Computed values

TlBS2 (R-3m), at 300 K
functional: r2SCAN meta-GGA
median mean free path of heat-carrying phonons: 3.2 nm
median speed of heat-carrying phonons: 1.5 km/s
median phonon lifetime (heat-carrying modes): 2.8 ps